Values from experiment

Measurements on LaNiO3 (trigonal, R-3c, hexagonal axes, Z = 6) yield a conventional cell volume of 337.4 Å³.

By experiment, one obtains for Pb2Ru2O6.5 (alloy, pyrochlore, F-43m, 84 atoms per cell, powder X-ray diffraction) a conventional cell volume of 1078 Å³.